| Formula | Symmetry | Functional | Unit-cell volume [Å³] | Number of formula units Z |
|---|---|---|---|---|
| Cu2AlGaTe4 | I-4 | r2SCAN+D3(BJ) | 430.1 | 2 |